Calculated properties

Crystal & Symmetry & Functional & Result \\
\hline
Ba$_{3}$PtSn$_{3}$ & C2/m & DFT-r2SCAN & Ba 5d projected DOS at the Fermi level (states/eV per Ba atom) 0.44; Pt 5d projected DOS at the Fermi level (states/eV per Pt atom) 0.33; Sn 5s projected DOS at the Fermi level (states/eV per Sn atom) 0.025; Sn 5p projected DOS at the Fermi level (states/eV per Sn atom) 0.50 \\
ScZn2Ge & P4/mmm & DFT-r2SCAN & Sc 3d projected DOS at the Fermi level (states/eV per Sc atom) 0.56; Zn 3d projected DOS at the Fermi level (states/eV per Zn atom) 0.007; Ge 4s projected DOS at the Fermi level (states/eV per Ge atom) 0.014; Ge 4p projected DOS at the Fermi level (states/eV per Ge atom) 0.14 \\
Ba$_{3}$Mn$_{2}$PuO$_{9}$ & P-3m1 & r2SCAN+U & Ba 5d projected DOS at the Fermi level (states/eV per Ba atom) 0.001; Mn 3d projected DOS at the Fermi level (states/eV per Mn atom) 0.055; Pu 6d projected DOS at the Fermi level (states/eV per Pu atom) 0.006; Pu 5f projected DOS at the Fermi level (states/eV per Pu atom) 0.097; O 2p projected DOS at the Fermi level (states/eV per O atom) 0.018 \\
Pd$_{2}$Ag$_{2}$Al & I4/mmm & DFT-r2SCAN & Pd 4d projected DOS at the Fermi level (states/eV per Pd atom) 0.17; Ag 4d projected DOS at the Fermi level (states/eV per Ag atom) 0.035; Al 3p projected DOS at the Fermi level (states/eV per Al atom) 0.31 \\
Sr$_{2}$ZnAl & Amm2 & DFT-r2SCAN & Sr 4d projected DOS at the Fermi level (states/eV per Sr atom) 0.79; Zn 3d projected DOS at the Fermi level (states/eV per Zn atom) 0.009; Al 3p projected DOS at the Fermi level (states/eV per Al atom) 0.67 \\
Li2Sn & Cmcm & DFT-r2SCAN & Sn 5s projected DOS at the Fermi level (states/eV per Sn atom) 0.038; Sn 5p projected DOS at the Fermi level (states/eV per Sn atom) 0.36 \\
In$_{4}$SbS$_{8}$ & Cm & r2SCAN+rVV10 & In 5s projected DOS at the Fermi level (states/eV per In atom) 0.001; In 5p projected DOS at the Fermi level (states/eV per In atom) 0.002; Sb 5s projected DOS at the Fermi level (states/eV per Sb atom) 0.087; Sb 5p projected DOS at the Fermi level (states/eV per Sb atom) 0.054; S 3p projected DOS at the Fermi level (states/eV per S atom) 0.055 \\
VFe$_{4}$Pd$_{15}$ & P4/mmm & DFT-r2SCAN & V 3d projected DOS at the Fermi level (states/eV per V atom) 1.65; Fe 3d projected DOS at the Fermi level (states/eV per Fe atom) 0.32; Pd 4d projected DOS at the Fermi level (states/eV per Pd atom) 0.41 \\
LaPtAl$_{11}$ & C2/m & DFT-r2SCAN & La 5d projected DOS at the Fermi level (states/eV per La atom) 0.67; La 4f projected DOS at the Fermi level (states/eV per La atom) 0.18; Pt 5d projected DOS at the Fermi level (states/eV per Pt atom) 0.22; Al 3p projected DOS at the Fermi level (states/eV per Al atom) 0.24 \\
NiAs-type CoS & P63/mmc & DFT-r2SCAN & Co 3d projected DOS at the Fermi level (states/eV per Co atom) 0.70; S 3p projected DOS at the Fermi level (states/eV per S atom) 0.31 \\
SrAu$_{12}$Al$_{6}$ & R-3m & DFT-r2SCAN & Sr 4d projected DOS at the Fermi level (states/eV per Sr atom) 0.37; Au 5d projected DOS at the Fermi level (states/eV per Au atom) 0.080; Al 3p projected DOS at the Fermi level (states/eV per Al atom) 0.34 \\
FeHf4S8 & C2/m & DFT-r2SCAN & Fe 3d projected DOS at the Fermi level (states/eV per Fe atom) 0.56; Hf 5d projected DOS at the Fermi level (states/eV per Hf atom) 0.62; S 3p projected DOS at the Fermi level (states/eV per S atom) 0.082 \\
trisilver arsenide & I4/mmm & DFT-r2SCAN & Ag 4d projected DOS at the Fermi level (states/eV per Ag atom) 0.041; As 4s projected DOS at the Fermi level (states/eV per As atom) 0.034; As 4p projected DOS at the Fermi level (states/eV per As atom) 0.45 \\
Sc$_{3}$Cu$_{8}$Ag & P3m1 & DFT-r2SCAN & Sc 3d projected DOS at the Fermi level (states/eV per Sc atom) 1.20; Cu 3d projected DOS at the Fermi level (states/eV per Cu atom) 0.16; Ag 4d projected DOS at the Fermi level (states/eV per Ag atom) 0.039 \\
Zr$_{2}$O & P-31m & DFT-r2SCAN & Zr 4d projected DOS at the Fermi level (states/eV per Zr atom) 0.44; O 2p projected DOS at the Fermi level (states/eV per O atom) 0.022 \\
LaPtTl & P-62m & DFT-r2SCAN & La 5d projected DOS at the Fermi level (states/eV per La atom) 0.81; La 4f projected DOS at the Fermi level (states/eV per La atom) 0.12; Pt 5d projected DOS at the Fermi level (states/eV per Pt atom) 0.18; Tl 6s projected DOS at the Fermi level (states/eV per Tl atom) 0.034; Tl 6p projected DOS at the Fermi level (states/eV per Tl atom) 0.72 \\
Rh$_{4}$Pt$_{5}$Zn & P4/mmm & DFT-r2SCAN & Rh 4d projected DOS at the Fermi level (states/eV per Rh atom) 1.68; Pt 5d projected DOS at the Fermi level (states/eV per Pt atom) 1.03; Zn 3d projected DOS at the Fermi level (states/eV per Zn atom) 0.015 \\
CaPd2GaGe & P4/nmm & DFT-r2SCAN & Ca 3d projected DOS at the Fermi level (states/eV per Ca atom) 0.43; Pd 4d projected DOS at the Fermi level (states/eV per Pd atom) 0.31; Ga 4s projected DOS at the Fermi level (states/eV per Ga atom) 0.063; Ga 4p projected DOS at the Fermi level (states/eV per Ga atom) 0.60; Ge 4s projected DOS at the Fermi level (states/eV per Ge atom) 0.057; Ge 4p projected DOS at the Fermi level (states/eV per Ge atom) 0.61 \\
Ca$_{2}$Cu$_{2}$Sn & Immm & DFT-r2SCAN & Ca 3d projected DOS at the Fermi level (states/eV per Ca atom) 0.30; Cu 3d projected DOS at the Fermi level (states/eV per Cu atom) 0.047; Sn 5s projected DOS at the Fermi level (states/eV per Sn atom) 0.022; Sn 5p projected DOS at the Fermi level (states/eV per Sn atom) 0.20 \\
Ba2Pd4InSb3 & P-4m2 & DFT-r2SCAN & Ba 5d projected DOS at the Fermi level (states/eV per Ba atom) 0.56; Pd 4d projected DOS at the Fermi level (states/eV per Pd atom) 0.35; In 5s projected DOS at the Fermi level (states/eV per In atom) 0.14; In 5p projected DOS at the Fermi level (states/eV per In atom) 0.67; Sb 5s projected DOS at the Fermi level (states/eV per Sb atom) 0.055; Sb 5p projected DOS at the Fermi level (states/eV per Sb atom) 0.61 \\
Sr$_{6}$RhAg & P-31c & DFT-r2SCAN & Sr 4d projected DOS at the Fermi level (states/eV per Sr atom) 0.66; Rh 4d projected DOS at the Fermi level (states/eV per Rh atom) 0.11; Ag 4d projected DOS at the Fermi level (states/eV per Ag atom) 0.019 \\
ThRh$_{2}$B$_{2}$C & I4/mmm & DFT-r2SCAN & Th 6d projected DOS at the Fermi level (states/eV per Th atom) 0.31; Th 5f projected DOS at the Fermi level (states/eV per Th atom) 0.12; Rh 4d projected DOS at the Fermi level (states/eV per Rh atom) 0.13; B 2p projected DOS at the Fermi level (states/eV per B atom) 0.082; C 2p projected DOS at the Fermi level (states/eV per C atom) 0.083 \\
Sc$_{8}$PtAl$_{2}$ & Immm & DFT-r2SCAN & Sc 3d projected DOS at the Fermi level (states/eV per Sc atom) 0.68; Pt 5d projected DOS at the Fermi level (states/eV per Pt atom) 0.10; Al 3p projected DOS at the Fermi level (states/eV per Al atom) 0.20 \\
NaCl-type erbium monophosphide & - & DFT-r2SCAN & Er 5d projected DOS at the Fermi level (states/eV per Er atom) 0.076; P 3p projected DOS at the Fermi level (states/eV per P atom) 0.078 \\